DFT results

| Compound | Symmetry | Functional | Result |
|---|---|---|---|
| Cd3HgS4 | Amm2 | mBEEF | conventional cell volume 414.5 Å³; number of formula units Z 2 |
| Ag2Mg2CS | P4mm | DFT-PBEsol | conventional cell volume (6 atoms) 104.4 Å³ |
| InSrBaO3Cl | #129 | r2SCAN+rVV10 | conventional cell volume 250.5 Å³; number of atoms in the cell 14 |
| Os4RuPd | #67 | MACE-MPA-0 (machine-learned potential) | conventional cell volume 357.8 Å³; number of formula units Z 4; volume per atom 14.91 Å³ |
| RuNi | #123 | WC | conventional cell volume 23.98 Å³; number of atoms in the cell 2 |
| Al5CoW2 | #123 | EAM (force field) | conventional cell volume 128.5 Å³; number of atoms in the cell 8; volume per atom 16.07 Å³ |
| BiSbTe3 | P2/m | PET-OMat-S+D3(BJ) (machine-learned potential) | conventional cell volume 329.8 Å³; number of formula units Z 2 |
| PtSr | #225 | DFT-r2SCAN | conventional cell volume (8 atoms) 228.5 Å³ |